Calculated properties

1. CrCu8 [I4/mmm], (001) surface, 3.6 Å film: PBEsol N(E) within ~0.2 eV of EF 0.396 states/eV per atom, largest local spin magnetic moment μ_spin 3.619 μ_B
2. Ta2Si2CGe3 [Cmm2]: r2SCAN+rVV10 N(E) within ~0.2 eV of EF 0.536 states/eV per atom
3. SnCa2Ba [Cmcm], +1.6% (001) biaxial strain, out-of-plane dimension fixed: AM05 N(E) within ~0.2 eV of EF 0.585 states/eV per atom, energy relative to the unstrained structure 3.540 meV atom⁻¹, average in-plane normal stress (+ tensile, − compressive) 0.915 GPa
4. Sr2RuGaN [P4/mmm]: PBEsol N(E) within ~0.2 eV of EF 0.414 states/eV per atom, G_Hill 37.90 GPa, Young's modulus E in the Hill approximation 97.00 GPa, second-order elastic constant C11 125.6 GPa, second-order elastic constant C12 7.71 GPa, second-order elastic constant C13 38.12 GPa